Computed values

Cu5Si (pentacopper silicide) in Cmmm, orthorhombic by r2SCAN → unit-cell volume 138.6 Å³, number of formula units Z 2, volume per atom 11.55 Å³
Ag2HgSnSe4 in I-42m, tetragonal by HISS → unit cell volume 446.9 Å³, number of formula units Z 2
NCl5 (nitrogen pentachloride) in R3m, rhombohedral by r2SCAN+D3 → cell volume (hexagonal axes) 459.4 Å³, number of atoms in the cell 18
CuNi14CoTh16N32 in Cm, monoclinic by r2SCAN → cell volume V 1642 Å³, number of atoms in the cell 128
Cs2CdBr in Cmcm, orthorhombic by PBEsol (remark: doubtful: two programs disagree under PBEsol) → cell volume 796.5 Å³, number of atoms in the cell 16, volume per atom 49.78 Å³
AuBiAs in P3m1, trigonal by LDA → conventional cell volume (3 atoms) 67.85 Å³
3R-MoS2 in R3m by r2SCAN+D3(BJ) → volume of the conventional unit cell (hexagonal axes) 160.3 Å³, number of formula units Z 3, volume per atom 17.81 Å³
Hg4SiS6 in Cc, monoclinic by r2SCANh → volume of the conventional unit cell 1045 Å³, number of atoms in the cell 44, volume per atom 23.74 Å³
PtCo7Si4 in Pmm2, orthorhombic by PET-OMat-S (machine-learned potential) → conventional cell volume (12 atoms) 136.4 Å³, volume per atom 11.37 Å³
ScHfSnN in P6_3mc, hexagonal by PBEsol → unit cell volume (Z = 2) 130.7 Å³
Cd3TeO5 in P-1, triclinic by r2SCAN+rVV10 → volume of the conventional unit cell 1025 Å³, number of formula units Z 8, volume per atom 14.24 Å³
B2 NiGa by PBEsol → volume of the conventional unit cell (Z = 1) 23.71 Å³, volume per atom 11.85 Å³
ScMnGe in I4/mmm, tetragonal by PET-OMat-S (machine-learned potential) → unit cell volume (12 atoms) 201.4 Å³, volume per atom 16.78 Å³
Li3La in Fm-3m, cubic by PET-MAD-S 1.6 (machine-learned potential) → unit cell volume 406.4 Å³, number of atoms in the cell 16
Ga4Ge4TeS3 in Pm, monoclinic by r2SCAN+rVV10 → unit cell volume 285.1 Å³, number of formula units Z 1
LiGaO2 (lithium gallate) in Pna2_1, orthorhombic by r2SCAN+rVV10 → volume of the unit cell (Z = 4) 169.6 Å³
Zr4ZnSnC2 in P-6m2 by r2SCAN+D3(BJ)+SOC → cell volume V 138.6 Å³, number of formula units Z 1, volume per atom 17.33 Å³
CaIrGa in Imma by r2SCAN → cell volume (12 atoms) 217.2 Å³, volume per atom 18.10 Å³
Ni2SnTe2 in P6_3/mmc, hexagonal by rev-vdW-DF2 → unit cell volume (Z = 2) 207.3 Å³
Cs2SrPaSe4 in P2/m, monoclinic by r2SCAN+rVV10 → cell volume (8 atoms) 279.6 Å³
CdPb3S3Se in R3m by r2SCAN → volume of the unit cell (hexagonal axes, Z = 3) 614.6 Å³
IrRhAl2 in Fm-3m, cubic by MACE-MPA-0 (machine-learned potential) → unit cell volume (Z = 4) 217.5 Å³, volume per atom 13.59 Å³
KCuCoCl5 in C2/c by r2SCAN+U+rVV10 → cell volume V (32 atoms) 770.9 Å³
Ca4Co4BC3 in I4mm, tetragonal by r2SCAN → unit cell volume (Z = 2) 379.6 Å³